DFT results

Task: estimate the DFT-r2SCAN result for Ba6Ga2O9 [I4/m, no. 87].
Answer: volume of the unit cell (Z = 2) 612.3 Å³

Q: What does WC give for TiP-type ZrAs [P63/mmc]?
A: The volume of the unit cell (8 atoms) is 160.7 Å³.

Q: What does r2SCAN+D4 give for TaTeS [P21/m, no. 11]?
A: The volume of the unit cell (Z = 2) is 142.7 Å³.

Task: estimate the DFT-r2SCAN result for Mn2Fe2PdNi [P2/m, no. 10] (remark: doubtful: two programs disagree under PBEsol).
Answer: volume of the unit cell (Z = 1) 79.26 Å³

Q: What does MACE-MPA-0 (machine-learned potential) give for Ta2Pd [Fmmm, no. 69]?
A: The volume of the unit cell (Z = 4) is 205.6 Å³.

Task: estimate the DFT-r2SCAN result for Gd2LuNi3Pb3 [Amm2, no. 38].
Answer: volume of the unit cell 373.1 Å³, number of formula units Z 2 and volume per atom 20.73 Å³

Q: What does r2SCAN+rVV10 give for SnMo2O8 [P-31c, no. 163]?
A: The volume of the unit cell (Z = 6) is 975.5 Å³ and the volume per atom is 14.78 Å³.

Q: What does HSEsol give for CoB (cobalt monoboride) [Pnma, no. 62]?
A: The volume of the unit cell (8 atoms) is 58.22 Å³.

Q: What does DFT-PBE give for α-tin monoxide [P4/nmm, no. 129]?
A: The volume of the unit cell is 75.88 Å³ and the number of formula units Z is 2.

Q: What does DFT-r2SCAN give for LaThSc2Ge2 [P4/mmm, no. 123]?
A: The volume of the unit cell is 303.4 Å³ and the number of formula units Z is 2.

Q: What does WC give for Co2Ni2GeSi3 [Pm, no. 6]?
A: The volume of the unit cell is 96.49 Å³ and the number of formula units Z is 1.

Q: What does r2SCAN+rVV10 give for C16H12I2MnN8 [C2/c, no. 15]?
A: The volume of the unit cell is 1917 Å³ and the number of formula units Z is 4.

Task: estimate the r2SCAN+rVV10 result for SnMoS4 [P-6m2, no. 187].
Answer: volume of the unit cell 121.1 Å³ and number of formula units Z 1

Q: What does r2SCAN+rVV10 give for CsRbKTe3 [Amm2, no. 38]?
A: The volume of the unit cell (Z = 4) is 1125 Å³.

Task: estimate the PET-OMat-S (machine-learned potential) result for Ca2CuNiGe2 [P-4m2].
Answer: volume of the unit cell 119.2 Å³, number of atoms in the cell 6 and volume per atom 19.87 Å³

Q: What does DFT-r2SCAN give for beta-platinum(II) iodide?
A: The volume of the unit cell (12 atoms) is 418.9 Å³ and the volume per atom is 34.91 Å³.